PBEsol+DMFT predicts that AgNTi2Zr (space group P4/mmm) has a Sommerfeld coefficient γ of 15.385 mJ/(mol K²). r²SCAN+rVV10 predicts that amorphous Si52Al35Y13 oxynitride with 15% N (remark: a learned potential made the glass) has a S_vib(300 K) of 1.70 k_B per atom and a ZPVE of 95.7 meV/atom. DFT (r2SCAN) predicts that Sn2Y3Zn3 (space group Cmcm) has an energy above hull (E_hull) of 77 meV/atom, a cohesive energy E_c of 3.49 eV per atom, a DOS(E_F) of 0.43 per eV per atom, a band-structure Sommerfeld coefficient γ_band of 8.08 mJ/(mol K²), a theoretical density of 6.37 g/cm3 and a formation energy per atom including spin-orbit coupling of -0.580 eV per atom. DFT (r2SCAN) gives CaEuN4Ti2 (space group Pmm2) an energy above hull (E_hull) of 3 meV/atom, a cohesive energy E_c of 5.74 eV per atom, a DOS(E_F) of 0.20 per eV per atom, a band-structure Sommerfeld coefficient γ_band of 3.84 mJ/(mol K²) and a theoretical density of 5.24 g/cm3. r²SCAN+rVV10 predicts that Sr6RhSb2 (space group P-62m) has an energy above hull (E_hull) of 57 meV/atom, a cohesive energy E_c of 3.30 eV per atom, a DOS(E_F) of 0.57 per eV per atom, a band-structure Sommerfeld coefficient γ_band of 12.06 mJ/(mol K²) and a theoretical density of 4.64 g/cm3. DFT (r2SCAN) gives FeScZr2 (space group Immm) an energy above hull (E_hull) of 107 meV/atom, a cohesive energy E_c of 5.00 eV per atom, a DOS(E_F) of 0.65 per eV per atom, a band-structure Sommerfeld coefficient γ_band of 6.12 mJ/(mol K²) and a theoretical density of 5.91 g/cm3. DFT (r2SCAN) gives Al2Eu2Ge4Sr (space group C2/m) an energy above hull (E_hull) of 0.0 meV/atom, a cohesive energy E_c of 3.84 eV per atom, a DOS(E_F) of 0.15 per eV per atom, a band-structure Sommerfeld coefficient γ_band of 3.15 mJ/(mol K²) and a theoretical density of 5.80 g/cm3. DFT (r2SCAN) predicts that C2CrLa2 (space group C2/m) has an energy above hull (E_hull) of 79 meV/atom, a cohesive energy E_c of 5.47 eV per atom, a DOS(E_F) of 0.35 per eV per atom, a band-structure Sommerfeld coefficient γ_band of 4.20 mJ/(mol K²) and a theoretical density of 6.32 g/cm3. DFT (r2SCAN) predicts that La2PtGe3 (space group Fmmm) has an energy above hull (E_hull) of 0.0 meV/atom, a cohesive energy E_c of 5.25 eV per atom, a DOS(E_F) of 0.53 per eV per atom, a band-structure Sommerfeld coefficient γ_band of 7.56 mJ/(mol K²), a theoretical density of 8.22 g/cm3 and a formation energy per atom including spin-orbit coupling of -1.047 eV per atom. r²SCAN+rVV10 predicts that Bi3SbSn3 (space group P-1) has an energy above hull (E_hull) of 67 meV/atom, a cohesive energy E_c of 2.91 eV per atom, a DOS(E_F) of 0.48 per eV per atom, a band-structure Sommerfeld coefficient γ_band of 7.98 mJ/(mol K²), a theoretical density of 8.57 g/cm3 and a formation energy per atom including spin-orbit coupling of 0.073 eV per atom. r²SCAN+U gives O12W4Y (space group Fmmm) an energy above hull (E_hull) of 45 meV/atom, a DOS(E_F) of 0.11 per eV per atom, a band-structure Sommerfeld coefficient γ_band of 4.2 mJ/(mol K²), a theoretical density of 7.67 g/cm3 and a density of states at the Fermi energy including spin-orbit interaction of 0.10 per eV per atom. DFT (r2SCAN) predicts that SrAgAl3 (space group I4mm) has an energy above hull (E_hull) of 0.0 meV/atom, a cohesive energy E_c of 3.39 eV per atom, a DOS(E_F) of 0.34 per eV per atom, a band-structure Sommerfeld coefficient γ_band of 4.00 mJ/(mol K²) and a theoretical density of 4.21 g/cm3.